{"compound": "Ti2MnAg", "space_group": "No. 123", "method": "r²SCAN", "energy above the convex hull [meV atom⁻¹]": 33, "cohesive energy [eV atom⁻¹]": 3.92, "DOS(EF) [per eV per atom]": 0.65, "band-structure Sommerfeld coefficient γ_band [mJ/(mol K²)]": 6.16, "mass density [g/cm³]": 7.09}
{"compound": "Ta5Se2", "space_group": "No. 139", "method": "r2SCAN+rVV10", "energy above the convex hull [meV atom⁻¹]": 0.0, "cohesive energy [eV atom⁻¹]": 7.19, "DOS(EF) [per eV per atom]": 0.59, "band-structure Sommerfeld coefficient γ_band [mJ/(mol K²)]": 9.80, "mass density [g/cm³]": 13.42, "ΔHf (incl. SOC) [eV atom⁻¹]": -0.468}